Computed values

PBEsol+DMFT at 600 K with a fixed double counting run on Al7Fe2Si2 (space group P2_1/c, No. 14), double counting: fixed, bands: pbesol, kelvin: 600 finished: magnetic ions' share of the states at the poorer edge of the gap by DMFT, taken as 0 if there is no gap or a wide band sets it = 0.00 %
PBEsol+DMFT at 600 K with a fixed double counting run on Fe5Si3 (space group P63/mcm) finished: magnetic ions' share of the states at the poorer edge of the gap by DMFT, taken as 0 if there is no gap or a wide band sets it = 0.00 %, mean lasting moment of the Fe atoms by DMFT = 0.98 μB